With Quantum ESPRESSO (PBE, equivalent core), we obtain for the H3CO–Si(O)(O)–O–Si–OH surface dimer a right-atom Si 2p core level shift of 1.98 eV.